We ran DFT (r2SCAN) on Sc3Pd12Sb in P4/mmm and found that its C$_{abs}$/V of a small sphere in water (400–700 nm) is 10 μm²/μm³ and its C$_{abs}$/V of a small sphere in water (700–1350 nm) is 4.6 μm²/μm³.

When YSbS in P4/nmm is calculated with DFT (r2SCAN), the C$_{abs}$/V of a small sphere in water (400–700 nm) is 21 μm²/μm³ and the C$_{abs}$/V of a small sphere in water (700–1350 nm) is 6.4 μm²/μm³.

When rocksalt holmium monobismuthide is calculated with r2SCAN+rVV10, the C$_{abs}$/V of a small sphere in water (400–700 nm) is 11 μm²/μm³ and the C$_{abs}$/V of a small sphere in water (700–1350 nm) is 4.2 μm²/μm³.

We ran DFT (r2SCAN) on Y3Ag4Si4 in Immm and found that its C$_{abs}$/V of a small sphere in water (400–700 nm) is 17 μm²/μm³ and its C$_{abs}$/V of a small sphere in water (700–1350 nm) is 7.3 μm²/μm³.

When Pd3Al2 in P63/mmc is calculated with DFT (r2SCAN), the C$_{abs}$/V of a small sphere in water (400–700 nm) is 17 μm²/μm³ and the C$_{abs}$/V of a small sphere in water (700–1350 nm) is 4.6 μm²/μm³.

When BaCa$_{4}$Si$_{3}$ in P4/mmm is calculated with DFT (r2SCAN), the C$_{abs}$/V of a small sphere in water (400–700 nm) is 13 μm²/μm³ and the C$_{abs}$/V of a small sphere in water (700–1350 nm) is 4.2 μm²/μm³.

When trigonal Pd2AuTe3 in P-3m1, No. 164 is calculated with DFT (r2SCAN), the C$_{abs}$/V of a small sphere in water (400–700 nm) is 15 μm²/μm³ and the C$_{abs}$/V of a small sphere in water (700–1350 nm) is 3.1 μm²/μm³.

When V$_{2}$Ru$_{5}$Si in Pbam is calculated with DFT (r2SCAN), the C$_{abs}$/V of a small sphere in water (400–700 nm) is 6.2 μm²/μm³ and the C$_{abs}$/V of a small sphere in water (700–1350 nm) is 2.0 μm²/μm³.

We ran DFT (r2SCAN) on Ag$_{3}$Au$_{5}$ in Cmmm and found that its C$_{abs}$/V of a small sphere in water (400–700 nm) is 35 μm²/μm³ and its C$_{abs}$/V of a small sphere in water (700–1350 nm) is 0.82 μm²/μm³.

When Ni$_{21}$Zn$_{2}$B$_{20}$ in I4/mmm is calculated with DFT (r2SCAN), the C$_{abs}$/V of a small sphere in water (400–700 nm) is 16 μm²/μm³ and the C$_{abs}$/V of a small sphere in water (700–1350 nm) is 6.7 μm²/μm³.

When Ca7Sn3O2 in Cmmm is calculated with DFT (r2SCAN), the C$_{abs}$/V of a small sphere in water (400–700 nm) is 17 μm²/μm³ and the C$_{abs}$/V of a small sphere in water (700–1350 nm) is 5.7 μm²/μm³.

When Sc$_{2}$TiZn$_{3}$ in P4/mmm is calculated with DFT (r2SCAN), the C$_{abs}$/V of a small sphere in water (400–700 nm) is 17 μm²/μm³ and the C$_{abs}$/V of a small sphere in water (700–1350 nm) is 6.1 μm²/μm³.

We ran DFT (r2SCAN) on LaCu$_{4}$Au in F$\bar{4}$3m and found that its C$_{abs}$/V of a small sphere in water (400–700 nm) is 14 μm²/μm³ and its C$_{abs}$/V of a small sphere in water (700–1350 nm) is 9.4 μm²/μm³.

We ran DFT (r2SCAN) on CaPd$_{2}$Zn$_{10}$ in Fmmm and found that its C$_{abs}$/V of a small sphere in water (400–700 nm) is 18 μm²/μm³ and its C$_{abs}$/V of a small sphere in water (700–1350 nm) is 2.2 μm²/μm³.

We ran DFT (r2SCAN) on hexagonal TmCo3B2 in P6/mmm, No. 191 and found that its C$_{abs}$/V of a small sphere in water (400–700 nm) is 16 μm²/μm³ and its C$_{abs}$/V of a small sphere in water (700–1350 nm) is 4.7 μm²/μm³.

We ran DFT (r2SCAN) on RhCuZn$_{2}$ in P4/mmm and found that its C$_{abs}$/V of a small sphere in water (400–700 nm) is 17 μm²/μm³ and its C$_{abs}$/V of a small sphere in water (700–1350 nm) is 6.7 μm²/μm³.